First-principles data

Task: estimate the r2SCAN meta-GGA result for Cs5CuO2Te (space group P4/mmm) (at 1.5 GPa).
Answer: mean atomic volume 35 Å³/atom

Task: estimate the DFT-LDA result for Na$_{3}$H$_{2}$F (space group Immm).
Answer: mean atomic volume 12 Å³/atom

Q: What does HSEsol give for LaCuOTe (lanthanum copper oxytelluride) (space group P4/nmm)?
A: The mean atomic volume is 20 Å³/atom.

Task: estimate the r2SCAN meta-GGA result for Al$_{3}$CuPd$_{2}$La$_{3}$ (space group P$\bar{6}$2m).
Answer: mean atomic volume 22 Å³/atom

Task: estimate the SG4 result for TiNbC$_{2}$ (space group Pmmn).
Answer: mean atomic volume 10 Å³/atom

Q: What does r2SCAN meta-GGA give for AlTi$_{3}$Ni$_{3}$Ru (space group R3m)?
A: The mean atomic volume is 14 Å³/atom.

Task: estimate the r2SCAN meta-GGA result for AlLiSiS$_{4}$ (space group I$\bar{4}$).
Answer: mean atomic volume 21 Å³/atom

Task: estimate the r2SCAN meta-GGA result for Pt$_{2}$NbHfGe$_{2}$ (space group Pmn2$_{1}$).
Answer: mean atomic volume 16 Å³/atom

Task: estimate the r2SCAN+rVV10 result for AsS3 (space group C2).
Answer: mean atomic volume 27 Å³/atom

Q: What does r2SCAN meta-GGA give for Ti$_{3}$B$_{2}$O (space group C2/m)?
A: The mean atomic volume is 11 Å³/atom.

Q: What does DFT (PBEsol) give for B$_{4}$PAs$_{2}$Sb (space group R3m)?
A: The mean atomic volume is 14 Å³/atom.

Q: What does r2SCAN meta-GGA give for Mg3NiPd2Ga3 (space group P-62m)?
A: The mean atomic volume is 16 Å³/atom.